DFT results

- cubic GaRuFeNb [F-43m, #216]: r2SCAN maximum local spin magnetic moment μ_spin within a sphere 0.79 μB
- tetragonal Pt3RuSc4 [P4/mmm, #123], (001) slab, top layer a half layer of Pt, then Sc, Pt, Sc and Ru: r2SCAN WF 4.5 eV
- rhombohedral ordered Mg0.5Cd0.5Po [R3m, #160]: r²SCAN+rVV10 ΔH_f -0.5 eV atom⁻¹
- tetragonal AlIr2CaSi [P4/nmm, #129]: r2SCAN L* (CIELAB colour) 78, color coordinate a* -1, color parameter b* 5, chroma C* 6
- hexagonal Ag4AuZr [P6/mmm, #191], on the lattice of ZrAuZn4: PBEsol lowest zone-centre optic mode frequency (negative when imaginary) -90.71 cm-1
- MgSeO4 [Cmcm], F on O's site, site 8f at 0 0.24 0.04, in equilibrium with the phases into which the crystal would decompose: r²SCAN with HSE06 band edges ΔH_f (E_F = E_VBM + E_g/2) 2.04 eV
- monoclinic YI2Cl [C2/m, #12]: HSE06 calculated smallest valence-to-conduction band separation at the same k-point 3.88 eV
- tetragonal Al3ZnPd4Y2 [P-4m2, #115]: r2SCAN (ρλ)_max (worst transport axis) 20.1 ×10⁻¹⁶ Ω m²
- PtZrVTe6 [Cm]: PET-OMat-S (machine-learned potential) (remark: doubtful: it includes the strain energy of another functional's geometry) ΔH_f -0.5 eV atom⁻¹
- orthorhombic SrSeO3 (strontium selenite) [Pnma, #62]: r2SCAN ⟨q_Bader⟩(Sr) 1.69 e, ⟨q_Bader⟩(Se) 1.99 e, ⟨q_Bader⟩(O) -1.23 e
- tetragonal ordered CaIn0.5Ga0.5N [P4mm, #99]: LDA DOS near E_F (about ±0.4 eV) 0.106 states/eV per atom
- VN [I41md]: r²SCAN with spin–orbit coupling (remark: The undoped crystal's own electrons and holes change the coefficient by 10 μV/K or more up to 10¹⁹ per cm³ at 300 K, up to 10²⁰ at 600 K and up to 10²⁰ at 900 K, and the second set's often at heavier doping and lower temperature too. Those values hang on the gap, and on giving electrons and holes the same relaxation time. r2SCAN usually makes a gap too narrow. HSE06 gives these bands a gap of 0.34 eV) intrinsic a-axis conductivity per unit relaxation time (σ_a/τ) at T = 300 K 1.1 ×10¹⁸ per Ω m s, intrinsic a-axis conductivity per unit relaxation time (σ_a/τ) at T = 600 K 6.2 ×10¹⁸ per Ω m s, intrinsic a-axis conductivity per unit relaxation time (σ_a/τ) at T = 900 K 14 ×10¹⁸ per Ω m s, intrinsic c-axis conductivity normalised by the relaxation time τ at 300 K 0.50 ×10¹⁸ per Ω m s, intrinsic c-axis conductivity normalised by the relaxation time τ at 600 K 3.1 ×10¹⁸ per Ω m s, intrinsic c-axis conductivity normalised by the relaxation time τ at 900 K 7.7 ×10¹⁸ per Ω m s
- monoclinic Bi2Cs5Sb2 [C2/m, #12]: r²SCAN+rVV10 intraband plasma frequency for a-axis polarisation 1.14 eV, ħω_p,b 1.07 eV, ω_p (E ∥ c) 1.23 eV, maximum plasma frequency over all directions 1.24 eV
- trigonal Ti7Rb6Te14 [P-3, #147]: r2SCAN ΔH_f -1.0 eV atom⁻¹
- rhombohedral NiZnTe [R3m, #160]: r²SCAN+rVV10 (ρλ)_max (worst transport axis) 67.6 ×10⁻¹⁶ Ω m²
- tetragonal Co8Mn [I4/mmm, #139]: r2SCAN maximum on-site magnetic moment 3.47 μB, magnetization 2.09 T, energy change from FM to the most stable non-FM ordering 89 meV per magnetic atom
- orthorhombic ordered InAs0.25Sb0.75 [Pmm2, #25], +2% biaxial strain in the (001) plane: LDA V/N 33 Å^3/atom
- NaV2O5 [Pmmn]: r²SCAN+U density of states effective mass for electrons 25 m_e, CB effective density of states at 300 K 3e+21 cm^-3, gap to the next-higher conduction band in the same spin channel 0.00 eV, hole effective mass 6.2 m_e, hole DOS effective mass 9.5 m_e, valence-band effective DOS at 300 K 7.4e+20 cm^-3
- MgHfPdAg [F-43m]: r2SCAN density of states at the Fermi level 0.57 per eV per atom
- Ca3Mg6Sb2NAs3 [P31m]: PBEsol orientationally averaged effective hole mass (harmonic average) 0.326 m_e
- orthorhombic ZnCa [Cmcm, #63]: r2SCAN density 3.35 g cm⁻³, ΔE vs. competing phases -4 meV atom⁻¹, crystal binding energy relative to isolated atoms 2.03 eV atom⁻¹, total density of states (TDOS) at E_F 0.75 per eV per atom [expt.: density = 3.23 g/cm³ (CrB type, X-ray density, X-ray diffraction)]
- hexagonal AlNiU [P-62m, #189], (10-10) slab, top layer AlNiU, then Al and, on the other side, top layer Al, then Ni: r2SCAN average surface formation energy 1.69 J m⁻², directionally averaged mean tensile surface stress f 1.1 N/m
- monoclinic BiYRb2Te4 [P2/m, #10]: PET-OMat-S (machine-learned potential) lowest zone-centre optic mode frequency (negative when imaginary) 35.38 cm-1
- orthorhombic Sn7Ti3O20 [Cmmm, #65], Ti_i defect: r²SCAN with HSE06 band edges (remark: further charges may be stable) E(4+/3+) - E_VBM 2.31 eV, E_CBM - E(4+/3+) 1.40 eV, E(3+/2+) - E_VBM 2.76 eV, E_CBM - E(3+/2+) 0.94 eV
- orthorhombic ZnNi5La12 [Immm, #71]: r2SCAN plasma frequency 1.92 eV, rms electron group velocity at E_F 2.15 ×10⁵ m/s, interconnect figure of merit ρλ 31.2 ×10⁻¹⁶ Ω m², minimum plasma frequency 1.86 eV, largest principal plasma frequency 2.00 eV, ρ_0λ along the best axis 29.4 ×10⁻¹⁶ Ω m²
- orthorhombic PbBeF4 (lead fluoroberyllate) [Pnma, #62], (100) slab, top layer Pb, then F, from the bulk band edges: r²SCAN+rVV10 valence band maximum below the vacuum level 6.5 eV
- triclinic K2C5O9N8 [P-1, #2]: r²SCAN shifted to the HSE06 gap long-wavelength refractive index 1.81, optical dielectric constant 3.29, real part of the complex refractive index at 589 nm 1.89, optical anisotropy Δn in the long-wavelength limit 0.289, birefringence (λ = 589 nm) 0.315, Abbe value 14
- rhombohedral FrAtCl2 [R-3m, #166]: r²SCAN+rVV10 electron effective mass m* 0.88 m_e
- trigonal Mo3YLiO8 [P3m1, #156]: r²SCAN+U electron effective mass m* 6.70 m_e
- orthorhombic VFrOF3 [Pbam, #55]: r²SCAN+U magnetic moment 0.0 μ_B/atom
- rhombohedral PuNaTeSe [R3m, #160]: r²SCAN+rVV10 normalized first moment of the occupied Te 5p projected density of states about the VBM -2.13 eV, occupation n_4p per Se atom 4.7, normalized first moment of the occupied Se 4p projected density of states about the VBM -2.80 eV
- monoclinic Ru3LuO9 [P2_1/m, #11]: r²SCAN and PBEsol+U (remark: has imaginary modes) optical dielectric constant 19.4, optical index n 4.40, n_max − n_min 1.408, sub-gap reflectivity R 0.396, α_e 30.1 Å³ per formula unit, highest polar LO phonon frequency 762 cm-1